{"formula": "Rh5In7", "sg": "I4mm", "xc": "r2SCAN", "cell volume V [Å³]": 472.3, "number of formula units Z": 2}